DFT results

Within DFT-r2SCAN, Ba1 Cd1 F1 P1 in P4/nmm, No. 129 (T/K = 300) is found to have a lattice thermal conductivity (a) of 5.1 W/(m K), a lattice thermal conductivity (b) of 5.1 W/(m K) and a lattice thermal conductivity (c) of 2.8 W/(m K).
Within DFT-r2SCAN, Al6 Ge5 in R-3c, No. 167 (T/K = 600) is found to have a lattice thermal conductivity (a) of 2.9 W/(m K), a lattice thermal conductivity (b) of 2.9 W/(m K) and a lattice thermal conductivity (c) of 3.3 W/(m K).
Cr1 O6 Sb1 Sn1 in P42nm, No. 102 (T/K = 300) was studied in r2SCAN+U, where its lattice thermal conductivity equals 34 W/(m K), its isotopically pure lattice thermal conductivity equals 35 W/(m K), its lattice thermal conductivity in 100 nm grains equals 15 W/(m K), its lattice thermal diffusivity equals 13 mm²/s, its isochoric heat capacity equals 2.65 MJ/(m³ K) and its heat capacity weighted anharmonic linewidth percent of frequency equals 0.64.
Within r2SCAN+U, perovskite thulium cobaltite (T/K = 300) is found to have a lattice thermal conductivity (a) of 12 W/(m K), a lattice thermal conductivity (b) of 10 W/(m K) and a lattice thermal conductivity (c) of 10 W/(m K).
Within DFT-r2SCAN, As3 Cs1 Zn4 in P4/mmm, No. 123 (T/K = 300) is found to have a lattice thermal conductivity of 1.6 W/(m K), an isotopically pure lattice thermal conductivity of 1.6 W/(m K), a lattice thermal conductivity in 100 nm grains of 1.3 W/(m K), a lattice thermal diffusivity of 0.91 mm²/s, an isochoric heat capacity of 1.72 MJ/(m³ K) and a heat capacity weighted anharmonic linewidth percent of frequency of 6.6.
Within DFT-r2SCAN, SrHfGe2O7 in C2 (at 300 K) is found to have a lattice thermal conductivity of 3.3 W/(m K), an isotopically pure lattice thermal conductivity of 3.3 W/(m K), a lattice thermal conductivity in 100 nm grains of 2.5 W/(m K), a lattice thermal diffusivity of 1.5 mm²/s, an isochoric heat capacity of 2.25 MJ/(m³ K) and a heat capacity weighted anharmonic linewidth percent of frequency of 2.8.
Al2 Mg2 S5 in P-3m1, No. 164 (T/K = 600) was studied in r2SCAN+rVV10, where its lattice thermal conductivity (a) equals 7.1 W/(m K) and its lattice thermal conductivity (b) equals 7.1 W/(m K).
Within DFT-r2SCAN, Cl3 Gd3 O6 W1 in P63/m, No. 176 (T/K = 600) is found to have a lattice thermal conductivity of 1.3 W/(m K), an isotopically pure lattice thermal conductivity of 1.3 W/(m K), a lattice thermal conductivity in 100 nm grains of 1.2 W/(m K), a lattice thermal diffusivity of 0.50 mm²/s, an isochoric heat capacity of 2.66 MJ/(m³ K) and a heat capacity weighted anharmonic linewidth percent of frequency of 6.5.
ordered CuIn0.5Al0.5Te2 in I-42m, No. 121 (T/K = 600) was studied in r2SCAN+rVV10, where its lattice thermal conductivity (a) equals 4.1 W/(m K), its lattice thermal conductivity (b) equals 4.1 W/(m K) and its lattice thermal conductivity (c) equals 3.3 W/(m K).
Within DFT-r2SCAN, As4 Be1 Cd1 Si2 in I-4, No. 82 (T/K = 600) is found to have a lattice thermal conductivity (a) of 7.7 W/(m K), a lattice thermal conductivity (b) of 7.7 W/(m K) and a lattice thermal conductivity (c) of 6.2 W/(m K).
Ca1 Ge1 O6 Pt1 in P-31c, No. 163 (T/K = 600) was studied in DFT-r2SCAN, where its lattice thermal conductivity (a) equals 5.8 W/(m K), its lattice thermal conductivity (b) equals 5.8 W/(m K) and its lattice thermal conductivity (c) equals 1.9 W/(m K).
Within DFT-r2SCAN, Ca3AlN3 in P21/c (at 600 K) is found to have a lattice thermal conductivity of 2.1 W/(m K), an isotopically pure lattice thermal conductivity of 2.1 W/(m K), a lattice thermal conductivity in 100 nm grains of 1.9 W/(m K), a lattice thermal diffusivity of 0.79 mm²/s, an isochoric heat capacity of 2.66 MJ/(m³ K) and a heat capacity weighted anharmonic linewidth percent of frequency of 5.4.
K2PtS2 in Immm (at 300 K) was studied in DFT-r2SCAN, where its lattice thermal conductivity equals 3.9 W/(m K), its isotopically pure lattice thermal conductivity equals 3.9 W/(m K), its lattice thermal conductivity in 100 nm grains equals 2.9 W/(m K), its lattice thermal diffusivity equals 2.4 mm²/s, its isochoric heat capacity equals 1.60 MJ/(m³ K) and its heat capacity weighted anharmonic linewidth percent of frequency equals 2.0.
scrutinyite (lead dioxide) (T/K = 300) was studied in DFT-r2SCAN, where its lattice thermal conductivity equals 8.7 W/(m K), its isotopically pure lattice thermal conductivity equals 8.7 W/(m K), its lattice thermal conductivity in 100 nm grains equals 5.6 W/(m K), its lattice thermal diffusivity equals 3.5 mm²/s, its isochoric heat capacity equals 2.47 MJ/(m³ K) and its heat capacity weighted anharmonic linewidth percent of frequency equals 1.8.
Cu1 S7 Si1 Y3 in P63, No. 173 (T/K = 300) was studied in DFT-r2SCAN, where its lattice thermal conductivity equals 2.2 W/(m K), its isotopically pure lattice thermal conductivity equals 2.2 W/(m K), its lattice thermal conductivity in 100 nm grains equals 1.6 W/(m K), its lattice thermal diffusivity equals 1.2 mm²/s, its isochoric heat capacity equals 1.83 MJ/(m³ K) and its heat capacity weighted anharmonic linewidth percent of frequency equals 1.6.
cobalt carbonate (CoCO3) in Pnma, No. 62 (T/K = 300) was studied in r2SCAN+U, where its lattice thermal conductivity (a) equals 6.5 W/(m K), its lattice thermal conductivity (b) equals 7.2 W/(m K) and its lattice thermal conductivity (c) equals 6.0 W/(m K).